- Si(111)/Zr3Si2 interface, with interfacial Be: r²SCAN interfacial energy 0.68 J/m2
- Si(100)/RhSi interface, with interfacial Cl: r²SCAN interfacial energy 1.20 J/m2